First-principles data

When SiO2 (C2) ((010) in-plane biaxial strain of -1.6%) is calculated with HSE06, the distance from silicon to the furthest atom in its first coordination sphere is 1.610 Å.